Calculated properties

compound & space group & functional & magnetisation μ₀M with spins free to rotate [T] & E$_{FM}$ − E$_{min}$ (minimum over collinear and non-collinear orders) [meV per magnetic atom] \\
\hline
Mn2Rh3O7(OH) & Cm & DFT-r2SCAN & 0.00 & 171 \\